formula  space group  functional  result
Ca2Ag3Ga  Cm  r²SCAN  modulus of rigidity (G) 18.2 GPa; Young's modulus 49.3 GPa; Poisson coefficient 0.35; volumetric mass density 5.83 g/cm^3; K 54.8 GPa; universal anisotropy 0.34
In2Mg2Te5  #164  r²SCAN+rVV10  modulus of rigidity (G) 15 GPa; Young's modulus 38 GPa
AuPd9Fe2  #123  r²SCAN  modulus of rigidity (G) 60.7 GPa; Young's modulus 164 GPa; Poisson coefficient 0.35; volumetric mass density 11.9 g/cm^3; K 182 GPa; universal anisotropy 0.82
V2TaZrGe2  #99  r²SCAN  modulus of rigidity (G) 69.9 GPa; Young's modulus 184 GPa; Poisson coefficient 0.31; volumetric mass density 8.98 g/cm^3; K 164 GPa; universal anisotropy 5.5